DFT results

trigonal Au2 Ba1 Sb2 Sr1 (P-3m1) was studied in HSE, where its calculated band gap equals 0.00 eV.
A vacant sulfur site in orthorhombic Cu1 Hf1 In1 S4 (Imma) (on the 8i (0.25, 0.25, 0.01) site) was studied in HSE (remark: further charges may be stable), where its transition level above valence band (+2/0) equals 1.15 eV and its transition level below conduction band (+2/0) equals 0.14 eV.
ZrCuZn (Immm) was studied in r²SCAN, where its states at the Fermi level per eV per atom of its element (Zr 4d) equals 0.96, its states at the Fermi level per eV per atom of its element (Cu 3d) equals 0.12 and its states at the Fermi level per eV per atom of its element (Zn 3d) equals 0.015.
PrCrO3 (Pnma) was studied in r²SCAN+U (remark: 4f levels left out), where its energy above hull equals 0.0 meV/atom, its density equals 6.85 g/cm³ and its net moment without 4f moments equals 0.00 μB per formula unit. Experiment gives it a density of 6.949 g/cm³ (perovskite, from unit-cell volume).
monoclinic C12H18BrNO3 (P2_1) was studied in r²SCAN+rVV10, where its volume equals 9.1 Å³/atom.
Within r²SCAN+rVV10, Na2TeCl6 (R-3) is found to have a volume of 26.2 Å³/atom.
cubic Au1 Sb1 Sn1 (F-43m) was studied in DFT-LDA, where its formation energy equals -0.06 eV/atom.
Tl(H2)(SeH) (P21/c) was studied in r²SCAN+SOC, where its r2SCAN gap with the coupling equals 2.26 eV.